B2 YRh (space group Pm-3m) / r2SCAN meta-GGA (remark: metallic, and in good metals electrons carry most of the heat) / κel at 300 K from the Wiedemann–Franz relation 120 W/mK / B/G ratio 3.23 / longitudinal sound velocity 4.55 km s⁻¹ / shear sound velocity 2.13 km s⁻¹ / Debye sound velocity vD 2.40 km s⁻¹ / θD 263 K / minimum lattice thermal conductivity κ_min 0.67 W/mK
Ba2CuZn (space group P63/mmc, no. 194) / r2SCAN+rVV10 (remark: metallic, and in good metals electrons carry most of the heat) / Wiedemann–Franz estimate of the electron thermal conductivity in r2SCAN at 300 K 15 W/mK / B/G ratio 3.14 / longitudinal sound velocity 2.10 km s⁻¹ / shear sound velocity 0.99 km s⁻¹ / Debye sound velocity vD 1.12 km s⁻¹ / θD 101 K / minimum lattice thermal conductivity κ_min 0.21 W/mK
Y4ZrN5 (space group I4/m) / r2SCAN meta-GGA (remark: metallic, and in good metals electrons carry most of the heat) / κel at 300 K from the Wiedemann–Franz relation 32 W/mK / B/G ratio 1.34 / longitudinal sound velocity 7.79 km s⁻¹ / shear sound velocity 4.76 km s⁻¹ / Debye sound velocity vD 5.26 km s⁻¹ / θD 649 K / minimum lattice thermal conductivity κ_min 1.7 W/mK
V2GaC (space group P63/mmc) / r2SCAN meta-GGA (remark: metallic, and in good metals electrons carry most of the heat) / κel at 300 K from the Wiedemann–Franz relation 34 W/mK / B/G ratio 1.43 / longitudinal sound velocity 7.51 km s⁻¹ / shear sound velocity 4.51 km s⁻¹ / Debye sound velocity vD 4.99 km s⁻¹ / θD 653 K / minimum lattice thermal conductivity κ_min 1.8 W/mK
Pd2Pt (space group P-3m1, no. 164) / r2SCAN meta-GGA (remark: metallic, and in good metals electrons carry most of the heat) / κel at 300 K from the Wiedemann–Franz relation 70 W/mK / B/G ratio 3.52 / longitudinal sound velocity 4.38 km s⁻¹ / shear sound velocity 1.99 km s⁻¹ / Debye sound velocity vD 2.24 km s⁻¹ / θD 270 K / minimum lattice thermal conductivity κ_min 0.76 W/mK
SrNiIn4 (space group Cmcm, no. 63) / r2SCAN meta-GGA (remark: metallic, and in good metals electrons carry most of the heat) / κel at 300 K from the Wiedemann–Franz relation 43 W/mK / B/G ratio 1.79 / longitudinal sound velocity 3.71 km s⁻¹ / shear sound velocity 2.10 km s⁻¹ / Debye sound velocity vD 2.33 km s⁻¹ / θD 242 K / minimum lattice thermal conductivity κ_min 0.54 W/mK
Mg3Ru2 (space group P4132, no. 213) / r2SCAN meta-GGA (remark: metallic, and in good metals electrons carry most of the heat) / κel at 300 K from the Wiedemann–Franz relation 12 W/mK / B/G ratio 2.11 / longitudinal sound velocity 5.85 km s⁻¹ / shear sound velocity 3.15 km s⁻¹ / Debye sound velocity vD 3.52 km s⁻¹ / θD 411 K / minimum lattice thermal conductivity κ_min 1.0 W/mK
SrLa2Mg3 (space group P4/mmm, no. 123) / r2SCAN meta-GGA (remark: metallic, and in good metals electrons carry most of the heat) / κel at 300 K from the Wiedemann–Franz relation 10 W/mK / B/G ratio 1.62 / longitudinal sound velocity 3.79 km s⁻¹ / shear sound velocity 2.21 km s⁻¹ / Debye sound velocity vD 2.45 km s⁻¹ / θD 227 K / minimum lattice thermal conductivity κ_min 0.44 W/mK